First-principles data

| compound | symmetry | system | method | CBM effective mass [m₀] |
|---|---|---|---|---|
| Cs4ZnAs2 | R-3m | - | LDA | 0.26 |
| Tl2PbCl2F2 | I4/mmm, No. 139 | - | r2SCAN+rVV10 | 0.80 |
| PmBi2PuO8 | C2/m | - | r²SCAN | 27.00 |
| Sn2SeTe | - | sheet, +2% biaxial strain in its plane | r²SCAN | 0.20 |